{"formula": "Ca3MgCdO5", "sg": "Imm2", "xc": "MACE-MPA-0 (machine-learned potential)", "unit-cell volume [Å³]": 262.6, "number of formula units Z": 2}
{"formula": "intermetallic LaZn2Ga2", "sg": "I4/mmm", "xc": "r2SCAN", "unit-cell volume [Å³]": 195.3, "number of formula units Z": 2}
{"formula": "CuAg2VS3Se", "sg": "Cm", "xc": "PBEsol", "unit-cell volume [Å³]": 374.4, "number of atoms in the cell": 16, "volume per atom [Å³]": 23.40}
{"formula": "intermetallic LiZrIrSn", "sg": "F-43m", "xc": "r2SCAN", "unit-cell volume [Å³]": 269.4, "number of atoms in the cell": 16, "volume per atom [Å³]": 16.84}
{"formula": "NaYMnWO6", "sg": "P2_1", "xc": "r2SCAN", "unit-cell volume [Å³]": 235.8, "number of atoms in the cell": 20, "volume per atom [Å³]": 11.79}
{"formula": "Mg2Y", "sg": "I4/mmm", "xc": "PBEsol", "unit-cell volume (Z = 2) [Å³]": 151.8, "volume per atom [Å³]": 25.30}
{"formula": "lithium gadolinium oxide Li8GdO6", "sg": "R-3", "xc": "r2SCAN", "unit-cell volume (hexagonal axes, 45 atoms) [Å³]": 430.2, "volume per atom [Å³]": 9.560}
{"formula": "hcp nickel", "xc": "PBEsol", "unit-cell volume (2 atoms) [Å³]": 20.81}